Computed values

Y4As3S (I4/mmm) was studied in r2SCAN, where its shortest Y–As bond length equals 2.87 Å and its shortest Y–S bond length equals 2.88 Å. Within r2SCAN, La2Cr2C2N (C2/m) is found to have a shortest Cr–N bond length of 1.86 Å, a shortest Cr–C bond length of 2.00 Å and a shortest La–N bond length of 2.57 Å. Within r2SCAN, ZnGeO3 (C2/c) is found to have a shortest Ge–O bond length of 1.72 Å and a shortest Zn–O bond length of 1.97 Å. Fr2KYAt6 (Fm-3m) was studied in r2SCAN+rVV10, where its shortest Y–At bond length equals 3.08 Å, its shortest K–At bond length equals 3.34 Å and its shortest Fr–At bond length equals 4.54 Å. Ni8RuPt2 (P-1) was studied in r2SCAN, where its smallest nickel–nickel separation d_min equals 2.47 Å, its shortest Ni–Pt bond length equals 2.54 Å and its shortest Ni–Ru bond length equals 2.54 Å. Ta2CuZn3 (P63/mmc) was studied in r2SCAN, where its smallest zinc–zinc separation d_min equals 2.44 Å, its shortest Cu–Zn bond length equals 2.47 Å and its shortest Ta–Zn bond length equals 2.88 Å. Na3CuTi2S6 (C2/m) was studied in r2SCAN, where its shortest Ti–S bond length equals 2.45 Å, its shortest Cu–S bond length equals 2.53 Å and its shortest Na–S bond length equals 2.77 Å. Within r2SCAN, PdZnAl (I4mm) is found to have a shortest Pd–Al bond length of 2.61 Å and a shortest Pd–Zn bond length of 2.66 Å. Within r2SCAN+rVV10, Sr2LaInN (P4/mmm) is found to have a shortest La–N bond length of 2.46 Å, a shortest Sr–N bond length of 2.68 Å and a shortest Sr–In bond length of 3.64 Å. BiSeAt (P3m1) was studied in r2SCAN+rVV10, where its shortest Bi–Se bond length equals 2.87 Å and its shortest Bi–At bond length equals 3.31 Å. Within r2SCAN, pyrochlore Eu2Sn2O7 is found to have a shortest Sn–O bond length of 2.06 Å and a shortest Eu–O bond length of 2.27 Å. BaLaAg3 (Cmcm) was studied in r2SCAN, where its smallest silver–silver separation d_min equals 2.80 Å, its shortest La–Ag bond length equals 3.25 Å and its shortest Ba–Ag bond length equals 3.48 Å. Within r2SCAN, Sc6Cu5Si (Cmmm) is found to have a shortest Sc–Cu bond length of 2.78 Å and a shortest Sc–Si bond length of 2.82 Å. Within r2SCAN+U+rVV10, CsDyMnBr6 (P312) is found to have a shortest Mn–Br bond length of 2.70 Å, a shortest Dy–Br bond length of 2.79 Å and a shortest Cs–Br bond length of 3.56 Å. Within r2SCAN+rVV10, NaPuCl4 (P4/mmm) is found to have a shortest Pu–Cl bond length of 2.86 Å and a shortest Na–Cl bond length of 2.93 Å. Ac3Mn2PuN6 (C2/m) was studied in r2SCAN, where its shortest Mn–N bond length equals 1.77 Å, its shortest Pu–N bond length equals 2.25 Å and its shortest Ac–N bond length equals 2.66 Å. Within r2SCAN, Mg2TiPd3 (Cmmm) is found to have a shortest Ti–Pd bond length of 2.67 Å and a shortest Mg–Pd bond length of 2.72 Å. Within r2SCAN, Sr5Al2Si2N8 (Pbcn) is found to have a shortest Si–N bond length of 1.70 Å, a shortest Al–N bond length of 1.89 Å and a shortest Sr–N bond length of 2.52 Å. Li6Ru2O7 (P-1) was studied in r2SCAN, where its shortest Li–O bond length equals 1.91 Å and its shortest Ru–O bond length equals 1.95 Å. Within r2SCAN, Hf4IrAs (P4/mcc) is found to have a shortest Hf–Ir bond length of 2.76 Å and a smallest arsenic–arsenic separation d_min of 2.78 Å. Within r2SCAN+rVV10, NaPmMgBr6 (P-31c) is found to have a shortest Mg–Br bond length of 2.68 Å, a shortest Pm–Br bond length of 2.87 Å and a shortest Na–Br bond length of 2.96 Å. Within r2SCAN, Sc5Ni2Ir (I4/mcm) is found to have a smallest nickel–nickel separation d_min of 2.26 Å, a shortest Sc–Ni bond length of 2.59 Å and a shortest Sc–Ir bond length of 2.80 Å. Ca2MnBr6 (C2/m) was studied in r2SCAN+U+rVV10, where its shortest Mn–Br bond length equals 2.70 Å and its shortest Ca–Br bond length equals 2.87 Å. Within r2SCAN+rVV10, C5H4O2S3 (P21/c) is found to have a shortest C–H bond length of 1.09 Å, a shortest C–O bond length of 1.35 Å and a shortest C–S bond length of 1.66 Å. SrI2·H2O (Pnma) was studied in r2SCAN+rVV10, where its shortest O–H bond length equals 0.97 Å, its shortest Sr–O bond length equals 2.68 Å and its shortest H–I bond length equals 2.88 Å. Within r2SCAN+rVV10, Y8P3Te3Se (R-3m) is found to have a shortest Y–P bond length of 2.76 Å, a shortest Y–Se bond length of 2.91 Å and a shortest Y–Te bond length of 3.08 Å. Within r2SCAN+U, CsUF5 (Imma) is found to have a shortest U–F bond length of 2.13 Å and a shortest Cs–F bond length of 3.01 Å. La2MgCoTe (P4/mmm) was studied in r2SCAN+rVV10, where its shortest Mg–Co bond length equals 2.48 Å, its shortest La–Co bond length equals 2.57 Å and its shortest La–Te bond length equals 3.57 Å. Within r2SCAN+rVV10, AgClO4·H2O (Pbca) is found to have a shortest H–O bond length of 0.97 Å, a shortest Cl–O bond length of 1.44 Å and a shortest Ag–O bond length of 2.38 Å. Within r2SCAN, DyErO2S (P3m1) is found to have a shortest Er–O bond length of 2.24 Å, a shortest Dy–O bond length of 2.25 Å and a shortest Er–S bond length of 2.85 Å. Within r2SCAN, MgRh5Al6 (Immm) is found to have a shortest Rh–Al bond length of 2.56 Å and a shortest Mg–Al bond length of 2.66 Å. V12Ga3Ge (Pmmm) was studied in r2SCAN, where its smallest vanadium–vanadium separation d_min equals 2.33 Å, its shortest V–Ge bond length equals 2.64 Å and its shortest V–Ga bond length equals 2.65 Å.